r²SCAN with HSE06 band edges run on AgSrP (space group P6_3/mmc, no. 194), C_P, in the growth that favours it most finished: midgap formation energy = 2.88 eV
r²SCAN with HSE06 band edges run on TbSF (space group P4/nmm), F vacancy, in the growth that favours it most finished: midgap formation energy = -0.29 eV
r²SCAN with HSE06 band edges run on Y3ONS2 (space group C2/m), interstitial H, in the growth that favours it most finished: midgap formation energy = 0.34 eV